DFT results

Crystal & Symmetry & Method & Remark & Result \\
\hline
PdAuO$_{2}$ & R$\bar{3}$m & PBEsol+DMFT & doubtful: the result may have an error that comes from the set-up or the analysis & electronic heat capacity coefficient γ 7.160 mJ/(mol K²) \\
Rb$_{2}$Na(CO$_{3}$)$_{2}$ & R$\bar{3}$m & r2SCAN meta-GGA & - & energy above hull 15 meV/atom; cohesive energy 4.90 eV/atom; states at Fermi level 0.64 per eV per atom; unenhanced Sommerfeld coefficient 16.6 mJ/(mol K²); density 3.23 g/cm³ \\
Sr5Ga2Sn & I4/mcm & r2SCAN meta-GGA & - & energy above hull 8 meV/atom; cohesive energy 2.77 eV/atom; states at Fermi level 0.53 per eV per atom; unenhanced Sommerfeld coefficient 9.92 mJ/(mol K²); density 4.03 g/cm³; formation energy with spin-orbit coupling -0.533 eV/atom \\
Ta$_{2}$MnFeIr$_{2}$Al$_{2}$ & P$\bar{4}$m2 & PBEsol+DMFT & - & electronic heat capacity coefficient γ 34.288 mJ/(mol K²) \\